First-principles data

crystal  symmetry  case  theory  energy in RPBE above the mixture of its competing phases [meV per atom]
BaBe(OH)4  I4cm  compare: mixture  RPBE against the same mixture  40
ordered Mg₀.₅Zn₀.₅TiO₃  R3  compare: mixture  RPBE against the same mixture  20
ordered Ga₀.₅Al₀.₅Cl₂  I4₁/a  compare: mixture  RPBE against the same mixture  -76
lithium ozonide (LiO₃)  Imm2  compare: mixture  RPBE against the same mixture  137